{"formula": "monoclinic ZnLi2GeS4", "sg": "Pc", "case": "for T = 300 K", "xc": "r²SCAN", "frequency below which heat is carried in 100 nm grains (50%) [cm-1]": 58, "frequency below which heat is carried in 100 nm grains (90%) [cm-1]": 116}
{"formula": "monoclinic ZrMnSe3", "sg": "C2/m", "xc": "r²SCAN", "electron mass (at 3° from [101]) [m_e]": 0.32, "electron mass (along b) [m_e]": 0.71, "electron mass (at 3° from [10−1]) [m_e]": 1.7}
{"formula": "triclinic C18H20N4O8", "sg": "P-1", "xc": "r2SCAN+rVV10", "nearest neighbours (H–N) [Å]": 1.02, "nearest neighbours (H–O) [Å]": 1.05, "nearest neighbours (C–H) [Å]": 1.08, "nearest neighbours (C–O) [Å]": 1.22, "nearest neighbours (C–N) [Å]": 1.33}
{"formula": "tetragonal TaRu2Si", "sg": "I4/mmm", "case": "99Ru Mössbauer spectrum", "xc": "r²SCAN", "isomer shift against Ru metal (Ru) [mm/s]": -0.33, "quadrupole coupling (Ru) [mm/s]": 0.24, "field gradient Vzz (Ru) [×10²¹ V/m²]": 3.12, "field gradient's asymmetry (Ru)": 0.00}
{"formula": "β-Zr2N2S(0001) on zircon-type TaBO4(100)", "xc": "r2SCAN+rVV10", "work of separation [J/m²]": 1.01, "shortest distance across [Å]": 2.05, "interface dipole [eV]": -0.736}
{"formula": "monoclinic PtTiS2Se2", "sg": "Pm", "case": "neutral Li interstitial defect (Li_i), 24 atoms per supercell", "xc": "r2SCAN+rVV10", "largest shift of a host atom [Å]": 0.068}
{"formula": "CrB-type YSi", "sg": "Cmcm", "case": "under +2.25% shear between [001] and [010]", "xc": "AM05", "density of states within about 0.2 eV of the Fermi level [states/eV per atom]": 0.542, "mean Fermi velocity [10⁵ m/s]": 4.223}
{"formula": "Ag2B4O7", "sg": "P-1", "xc": "r²SCAN", "nearest neighbours (B–O) [Å]": 1.36, "nearest neighbours (Ag–O) [Å]": 2.29}